{"formula": "orthorhombic copper thiophosphate (Cu3PS4)", "sg": "Pmn21, no. 31", "xc": "DFT-r2SCAN", "energy of the nonpolar reference structure relative to the polar phase [meV atom⁻¹]": 281}